Simulation summary

[r²SCAN+rVV10] Ag2CaS4Sn (space group I-42m, No. 121): volume of the conventional unit cell = 401.6 Å³, number of formula units Z = 2
[optPBE-vdW] PbZrO3 (lead(II) zirconate) (space group Imma, No. 74): volume of the unit cell = 290.5 Å³, number of atoms in the cell = 20, volume per atom = 14.52 Å³
[DFT-r2SCAN] VAg5Zn4 (space group P4/mmm): volume of the conventional unit cell (Z = 1) = 156.8 Å³
[DFT-PBEsol] Cu3N (tricopper nitride) (space group Pm-3m, No. 221): unit cell volume (Z = 1) = 53.39 Å³, volume per atom = 13.35 Å³
[DFT-r2SCAN] Mn3O8Ti2 (space group C2/m, No. 12): conventional cell volume (Z = 2) = 286.8 Å³
[DFT-HSE06] F5Mn2O (space group P1, No. 1): cell volume V = 95.68 Å³, number of atoms in the cell = 8
[DFT-PBE] C6Er2HfMn20 (space group Fm-3m, No. 225): cell volume = 1223 Å³, number of formula units Z = 4
[SevenNet-0 (machine-learned potential)] CdS3Se2Zn4 (space group I4mm, No. 107): unit cell volume = 399.9 Å³, number of atoms in the cell = 20
[DFT-PBE] inverse perovskite AlNTi3: volume of the conventional unit cell (5 atoms) = 70.33 Å³
[MACE-MPA-0 (machine-learned potential)] SSe4TeZn6 (space group P3m1, No. 156): unit-cell volume = 289.6 Å³, number of atoms in the cell = 12
[DFT-PBE] In2STe (space group R-3m, No. 166): unit cell volume (hexagonal axes) = 324.4 Å³, number of atoms in the cell = 12, volume per atom = 27.03 Å³
[r²SCAN+rVV10] As4Ga2Mg3 (space group P-3m1, No. 164): volume of the unit cell (9 atoms) = 202.4 Å³, volume per atom = 22.49 Å³
[DFT-HSE06] Cd2SiO4 (space group Fddd): cell volume V = 705.7 Å³, number of atoms in the cell = 56
[DFT-r2SCAN] As2K4Zn (space group R-3m, No. 166): unit-cell volume (hexagonal axes) = 765.0 Å³, number of formula units Z = 3
[DFT-r2SCAN] TaAuAl (space group P4/nmm): cell volume (Z = 2) = 102.4 Å³
[DFT-r2SCAN] Co7CuFe8 (space group Pm-3m, No. 221): cell volume = 183.7 Å³, number of atoms in the cell = 16
[DFT-r2SCAN] Sb2Te3 (diantimony tritelluride) (space group P2_1/m, No. 11): unit cell volume = 357.4 Å³, number of atoms in the cell = 10
[DFT-r2SCAN] N19Si15 (space group C2/m, No. 12): unit cell volume (136 atoms) = 1480 Å³
[DFT-r2SCAN] CaGaAl (space group P63mc): conventional cell volume (6 atoms) = 129.8 Å³
[DFT-HSE06] Ga4Al2AsSb5 (space group C2): unit cell volume = 670.9 Å³, number of atoms in the cell = 24
[DFT-r2SCAN] AlAsInP (space group Pmm2, No. 25): cell volume V (4 atoms) = 96.74 Å³, volume per atom = 24.18 Å³
[PET-MAD-S 1.6 (machine-learned potential)] K2PtC2 (space group P-3m1): unit-cell volume = 117.3 Å³, number of formula units Z = 1
[DFT-PBE] GeS4Sc2 (space group I-4m2, No. 119): cell volume V (Z = 2) = 291.2 Å³, volume per atom = 20.80 Å³
[PBE+rVV10L] AuPt (space group R-3m, No. 166): cell volume V (hexagonal axes) = 98.78 Å³, number of atoms in the cell = 6
[DFT-r2SCAN] AgGaHgTe3 (space group Cm, No. 8): unit cell volume = 387.8 Å³, number of formula units Z = 2
[DFT-PBEsol] Co10Cu4TaV (space group Cmmm, No. 65) (remark: doubtful): conventional cell volume (Z = 2) = 353.0 Å³
[DFT-HSE06] Co2PdSiO4 (space group Fmm2): volume of the conventional unit cell (32 atoms) = 381.0 Å³
[MACE-MPA-0 (machine-learned potential)] Ti5Ni6Al (space group Immm): unit-cell volume = 318.5 Å³, number of formula units Z = 2
[MS-PBEl] CoCuIrNb (space group F-43m, No. 216): unit cell volume = 215.0 Å³, number of formula units Z = 4, volume per atom = 13.44 Å³
[DFT-PBE] CeAsS (space group P4/nmm): unit cell volume (6 atoms) = 131.6 Å³, volume per atom = 21.93 Å³
[r²SCANh] BiO2S2Sb (space group Cmcm, No. 63): volume of the unit cell = 435.0 Å³, number of atoms in the cell = 24
[DFT-PBE] TiTa2Os3Si3 (space group Ima2): unit cell volume = 530.6 Å³, number of atoms in the cell = 36